1. Ba3PtAs4 (Immm): r²SCAN+rVV10 bulk/shear modulus ratio 2.30, speed of longitudinal sound waves 3.62 km/s, shear wave velocity 1.90 km/s, average elastic wave velocity v_m 2.12 km/s, Debye temp. 204 K, minimum lattice thermal conductivity 0.43 W/(m K)
2. MnGeS4 (C2/m): r²SCAN+rVV10 bulk/shear modulus ratio 1.51, speed of longitudinal sound waves 4.51 km/s, shear wave velocity 2.67 km/s, average elastic wave velocity v_m 2.96 km/s, Debye temp. 329 K, minimum lattice thermal conductivity 0.77 W/(m K)
3. Ba2Rh2Cu (Immm): r2SCAN meta-GGA (remark: metallic, and in good metals electrons carry most of the heat) bulk/shear modulus ratio 3.49, speed of longitudinal sound waves 3.07 km/s, shear wave velocity 1.40 km/s, average elastic wave velocity v_m 1.58 km/s, Debye temp. 163 K, minimum lattice thermal conductivity 0.39 W/(m K)
4. Y4PtAg (F-43m): r2SCAN meta-GGA (remark: metallic, and in good metals electrons carry most of the heat) bulk/shear modulus ratio 2.41, speed of longitudinal sound waves 3.78 km/s, shear wave velocity 1.95 km/s, average elastic wave velocity v_m 2.19 km/s, Debye temp. 219 K, minimum lattice thermal conductivity 0.49 W/(m K)